Calculations on ordered Hg0.75Cd0.25Se0.5Te0.5 (R3m) with PET-MAD-S 1.6 (machine-learned potential) (remark: without LO-TO splitting) yield a highest zone-center phonon frequency of 165 cm-1.
Calculations on ordered Ga0.2Al0.8As0.4Sb0.6 (I-4m2) with r²SCAN (remark: without LO-TO splitting) yield a highest zone-center phonon frequency of 360 cm-1.
Calculations on CoSnCl5F (P1) (at 0.5 GPa) with HSE06 (remark: without LO-TO splitting) yield a highest zone-center phonon frequency of 417 cm-1.
Calculations on Rh2ZnNiBi8 (I4/mmm) with PBEsol (remark: without LO-TO splitting) yield a highest zone-center phonon frequency of 132 cm-1.
With r²SCAN, we obtain for KAg2PS4 (I-42m) (remark: without LO-TO splitting) a highest zone-center phonon frequency of 522 cm-1.
With rigid-ion Morse (force field), we obtain for TiSiO4 (P21) (remark: without LO-TO splitting) a highest zone-center phonon frequency of 1085 cm-1.
With r²SCAN+rVV10, we obtain for V7SbO20 (P1) (remark: without LO-TO splitting) a highest zone-center phonon frequency of 986 cm-1.
Calculations on La2SnS5 (Pbam) with r²SCAN (remark: without LO-TO splitting) yield a highest zone-center phonon frequency of 325 cm-1.
With r²SCAN, we obtain for Pb3Sn2Se2Te3 (R3m) (remark: without LO-TO splitting) a highest zone-center phonon frequency of 141 cm-1.
Calculations on Ag2Cr2SbS6 (C2/m) with r²SCAN (remark: without LO-TO splitting) yield a highest zone-center phonon frequency of 391 cm-1.
Calculations on ordered Cs0.5K0.5Se3At (R3) with PET-MAD-S 1.6 (machine-learned potential) (remark: without LO-TO splitting) yield a highest zone-center phonon frequency of 273 cm-1.
With r²SCAN+rVV10, we obtain for InSbSe3 (Cmc21) (remark: without LO-TO splitting) a highest zone-center phonon frequency of 225 cm-1.
Calculations on Sc2ZrN3 (Immm) (-1.5% uniaxial strain along [010]) with HSE12s (remark: without LO-TO splitting) yield a highest zone-center phonon frequency of 568 cm-1.
Calculations on Ba2Cd2Sb3 (C2/m) with r²SCAN+rVV10 (remark: without LO-TO splitting) yield a highest zone-center phonon frequency of 177 cm-1.
Calculations on In4GeS3 (I4/mmm) (+2% uniaxial strain along [100], other dimensions held) with PET-OMat-S (machine-learned potential) (remark: without LO-TO splitting) yield a highest zone-center phonon frequency of 193 cm-1.
Calculations on HgCd5O6 (C2/m) with r²SCAN (remark: without LO-TO splitting) yield a highest zone-center phonon frequency of 439 cm-1.
Calculations on HfNbFe (Imma) with PBEsol (remark: without LO-TO splitting) yield a highest zone-center phonon frequency of 318 cm-1.
With PBEsol, we obtain for ordered Ga0.6In0.4P0.8Sb0.2 (Imm2) (fixed Ga3In2As4Sb cell) (remark: without LO-TO splitting) a highest zone-center phonon frequency of 313 cm-1.
Calculations on ZrSn2Se4Te2 (P3m1) with r²SCAN+D3(BJ) (remark: without LO-TO splitting) yield a highest zone-center phonon frequency of 247 cm-1.
With r²SCAN, we obtain for RbVBr6 (C2/m) (remark: without LO-TO splitting) a highest zone-center phonon frequency of 240 cm-1.
Calculations on Nb5Se4 (I4/m) with r²SCAN (remark: has imaginary modes; without LO-TO splitting) yield a highest zone-center phonon frequency of 259 cm-1.
With PBEsol, we obtain for YNiAgZn (R3m) (remark: without LO-TO splitting) a highest zone-center phonon frequency of 214 cm-1.
With PBEsol, we obtain for ordered Hf0.5Ti0.5GeO4 (Cmmm) (remark: without LO-TO splitting) a highest zone-center phonon frequency of 802 cm-1.
With r²SCAN+rVV10, we obtain for Cu2MoSe4 (P-42m) (remark: without LO-TO splitting) a highest zone-center phonon frequency of 340 cm-1.